Calculated properties

Na₂AgCl₃ in Immm, #71 by HSE → volume of the unit cell (Z = 2) 267.9 Å³
La₈YGa₇O₂₄ in R3̄, #148 by HSE → volume of the unit cell (hexagonal axes) 1460 Å³, number of formula units Z 3
rock-salt lithium fluoride by r²SCAN → volume of the unit cell (8 atoms) 63.53 Å³
TlBO₃ in C2/c, #15 by r2SCANh → volume of the unit cell 645.6 Å³, number of formula units Z 12
Ag₂BeSnTe₄ in I4̄2m, #121 by r2SCAN+rVV10 → volume of the unit cell 477.0 Å³, number of atoms in the cell 16
PtCoOSe in R3m, #160 by GGA-PBEsol → volume of the unit cell (hexagonal axes) 162.5 Å³, number of atoms in the cell 12
CuAu-ordered copper indium sulfide in P4̄m2, #115 by PET-OMAD-S (machine-learned potential) → volume of the unit cell 83.08 Å³, number of formula units Z 1
KLi₄Ba₃H₁₁ in P2₁2₁2₁, #19 by r²SCAN → volume of the unit cell (76 atoms) 1036 Å³
Pb₂Sn₂STe₃ in P4/mmm, #123 by SCAN → volume of the unit cell 250.2 Å³, number of formula units Z 1, volume per atom 31.27 Å³
HfSnO₄ in P2₁/m, #11 by MACE-MPA-0+D3(BJ) (machine-learned potential) → volume of the unit cell 137.7 Å³, number of formula units Z 2, volume per atom 11.47 Å³
LiMg2SbP in P21 by rev-vdW-DF2 → volume of the unit cell (Z = 4) 432.4 Å³
W₂RhPt₃ in Pmm2, #25 by r²SCAN → volume of the unit cell 89.70 Å³, number of formula units Z 1